Sc₂Te₃ (Immm), T/K = 600; r2SCAN+rVV10; median speed (heat carriers along the best direction) 1.7 km/s; median lifetime (heat carriers along the best direction) 9.7 ps
NaCrSe₂ (R3̄m), T/K = 300; r2SCAN; median speed (heat carriers along the worst direction) 1.1 km/s; median lifetime (heat carriers along the worst direction) 5.9 ps
Ac₃O₄I (P4/mmm), T/K = 600; r2SCAN; median speed (heat carriers along the worst direction) 1.6 km/s; median lifetime (heat carriers along the worst direction) 14 ps
Na₂MnGe₂Se₆ (I4/mcm), T/K = 300; r2SCAN+rVV10; median speed (heat carriers along the worst direction) 1.3 km/s; median lifetime (heat carriers along the worst direction) 8.8 ps
BaIn₂O₄ (Pnma), T/K = 600; r2SCAN; median speed (heat carriers along the worst direction) 2.1 km/s; median lifetime (heat carriers along the worst direction) 7.4 ps
AgMgRhF₆ (P3̄1c), T/K = 600; r2SCAN; median speed (heat carriers along the best direction) 1.4 km/s; median lifetime (heat carriers along the best direction) 2.1 ps
W₂N (P6₃/mmc), T/K = 300; r2SCAN; median speed (heat carriers along the best direction) 1.7 km/s; median lifetime (heat carriers along the best direction) 49 ps
SrGaSbO (P63mc), at 300 K; r2SCAN; median speed (heat carriers along the worst direction) 1.4 km/s; median lifetime (heat carriers along the worst direction) 16 ps